[derived from AMSET without the carriers' screening of phonons (r²SCAN's bands fitted to HSE06's, with spin-orbit coupling), and from the phonons' Boltzmann equation (r²SCAN)] MgZnS2 (magnesium zinc sulfide) (Pna2_1, orthorhombic), temperature: 300: peak figure of merit with electrons at 900 K for the lattice scaled from 300 K = 0.080
[derived from AMSET without the carriers' screening of phonons (r²SCAN's bands fitted to HSE06's, with spin-orbit coupling), and from the phonons' Boltzmann equation (r²SCAN+rVV10)] AsTe2 (P2_1/c, monoclinic), temperature: 300: peak figure of merit with electrons at 900 K for the lattice scaled from 300 K = 2.48